Computed values

[r²SCAN] ZnSnP2 (P-4m2): formation energy per atom = -0.27 eV atom⁻¹ [observed: ZnSnP2 (I-42d): formation enthalpy -86.6 kJ/mol]
[r²SCAN] Y4AsP2S (P2/m): formation energy per atom = -2.01 eV atom⁻¹
[r²SCAN+rVV10] Ba2In2As3 (C2/m): formation energy per atom = -0.91 eV atom⁻¹
[rev-vdW-DF2] In3AlSb4 (Pmm2) (remark: doubtful: it includes the strain energy of another functional's geometry): formation energy per atom = -0.10 eV atom⁻¹
[r²SCAN] Sr2RhSi3 (Fmmm): formation energy per atom = -0.64 eV atom⁻¹
[PBEsol] NiSiP (F-43m): formation energy per atom = -0.26 eV atom⁻¹
[r²SCAN+rVV10] GaTe0.886S0.114 (P63/mmc), random alloy: formation energy per atom = -0.44 eV atom⁻¹
[PBEsol] Zr3Ti3Sn2P (P-62m): formation energy per atom = -0.83 eV atom⁻¹
[r²SCAN] LaRhGe3 (I4mm): formation energy per atom = -0.80 eV atom⁻¹
[r²SCAN] Er6Mn23 (Fm-3m): formation energy per atom = -0.12 eV atom⁻¹
[r²SCAN] Ca0.267Mg0.733CN2 (R-3m), random substitutional alloy: formation energy per atom = -0.81 eV atom⁻¹
[r²SCAN] KNb6Se8 (P-3): formation energy per atom = -1.09 eV atom⁻¹
[r²SCAN] Ge7Si (Cm): formation energy per atom = 0.00 eV atom⁻¹
[optB86b-vdW] BaLa2In2Se7 (Pbam): formation energy per atom = -1.49 eV atom⁻¹
[rVV10] CdAlCl4 (P-1): formation energy per atom = -1.50 eV atom⁻¹
[r²SCAN] LaYGe3 (Cmcm): formation energy per atom = -0.82 eV atom⁻¹
[r²SCAN] SrPbHf2O6 (Pmn2_1): formation energy per atom = -3.20 eV atom⁻¹
[r²SCAN] LiPbLuSe3 (C2/m): formation energy per atom = -1.45 eV atom⁻¹
[r²SCAN+rVV10] Mg8InBi6 (R-3): formation energy per atom = -0.25 eV atom⁻¹
[HSE06] RhBO3 (R-3c): formation energy per atom = -1.74 eV atom⁻¹
[MS0] MgTeO4 (I-4): formation energy per atom = -1.59 eV atom⁻¹
[r²SCAN] In5Sn (C2/m): formation energy per atom = 0.02 eV atom⁻¹
[r²SCAN] Zn7Au(O2)8 (P-1): formation energy per atom = -0.69 eV atom⁻¹
[r²SCAN] Hf2Mn2In (Cmmm): formation energy per atom = -0.09 eV atom⁻¹